Calculated properties

CuNa2As (#63), T = 300 K / r2SCAN meta-GGA / 3rd-order/2nd-order force ratio in percent for thermal displacements with classical statistics 25 / four-phonon percentage of the total scattering rate of heat-carrying phonons 10 / percentage contribution of tunneling to thermal conductivity 7
WCu2O5 (#12), T = 300 K / r2SCAN meta-GGA / 3rd-order/2nd-order force ratio in percent for thermal displacements with classical statistics 16 / four-phonon percentage of the total scattering rate of heat-carrying phonons 29 / percentage contribution of tunneling to thermal conductivity 28
HfMgN2 (#166), T = 300 K / r2SCAN meta-GGA / 3rd-order/2nd-order force ratio in percent for thermal displacements with classical statistics 12 / four-phonon percentage of the total scattering rate of heat-carrying phonons 6 / percentage contribution of tunneling to thermal conductivity 1
CrSO4F (#2), T = 600 K / r2SCAN+U / 3rd-order/2nd-order force ratio in percent for thermal displacements with classical statistics 19 / four-phonon percentage of the total scattering rate of heat-carrying phonons 35 / percentage contribution of tunneling to thermal conductivity 20